hybrid DFT (HSE06) run on cubic HgKRbTe [F-43m, cubic] finished: conventional cell volume (Z = 4) = 624.9 Å³
SCAN+rVV10 run on Pt2Pd [I4/mmm] finished: conventional cell volume = 87.91 Å³, number of formula units Z = 2, volume per atom = 14.65 Å³
DFT (r2SCAN) run on tetragonal AlPd2Pt6 [P4_2/mnm, tetragonal] finished: conventional cell volume = 268.4 Å³, number of atoms in the cell = 18, volume per atom = 14.91 Å³
RPBE run on trigonal Bi2CaMg2 [P-3m1, trigonal] finished: conventional cell volume = 160.4 Å³, number of atoms in the cell = 5
DFT (PBEsol) run on B3InN2As2 [P3m1] finished: conventional cell volume (Z = 1) = 97.89 Å³
DFT (PBEsol) run on Cd2Zn3Se4Te [Imm2] finished: conventional cell volume = 512.7 Å³, number of atoms in the cell = 20
r²SCAN+rVV10 run on HfScIr2 [P4/mmm] finished: conventional cell volume (4 atoms) = 67.84 Å³, volume per atom = 16.96 Å³
SevenNet-l3i5 (machine-learned potential) run on tetragonal AlCr4V [P4/mmm, tetragonal] finished: conventional cell volume (Z = 1) = 75.36 Å³
SCAN run on Ti2Mg [I4/mmm] finished: conventional cell volume (6 atoms) = 111.7 Å³
PET-OMat-S+D3(BJ) (machine-learned potential) run on trigonal AlIn2N3 [P-3m1, trigonal] finished: conventional cell volume = 67.23 Å³, number of atoms in the cell = 6, volume per atom = 11.21 Å³
SevenNet-l3i5+D3(BJ) (machine-learned potential) run on rhombohedral perovskite LAO finished: conventional cell volume (hexagonal axes) = 327.2 Å³, number of atoms in the cell = 30
r²SCAN+U run on monoclinic Co2H3O9P3Pb [Cm, monoclinic] finished: conventional cell volume = 417.2 Å³, number of formula units Z = 2